First-principles data

Compound & Space group & Case & Functional & Result \\
\hline
CuAu3Ga3AlTe8 & #81 & - & r²SCAN+rVV10 & Young's modulus 59 GPa \\
CdBe4SSe4 & #119 & - & r²SCAN & lowest optical phonon frequency at Γ (imaginary shown as negative) 49.89 1/cm \\
Sr2AuGe & #123 & - & r²SCAN & nearest-neighbour Sr–Au distance 3.31 angstrom; nearest-neighbour Sr–Ge distance 3.31 angstrom \\
ScTiNiSi2 & #12 & - & r²SCAN & C46 16.9 GPa \\
SrCaAl2Si2N6 & #1 & - & r²SCAN & electron Fröhlich coupling constant 2.90; stabilisation energy of the electron polaron 221 meV; electron polaron effective mass 4.0 m_e; Fröhlich polaron coupling constant for holes 2.62; hole polaron binding energy 195 meV; m_pol (holes) 2.8 m_e \\
VCrRu & #156 & - & r²SCAN & mean atomic volume 13.2 Å^3/atom \\
Ce2US3 & #164 & - & r²SCAN & saturation magnetisation μ_0M_s 0.064 T \\
CdZn3S3Te & Cm & +1.5% uniaxial strain along [100] & Stillinger-Weber (force field) & lowest optical phonon frequency at Γ (imaginary shown as negative) 76.65 1/cm \\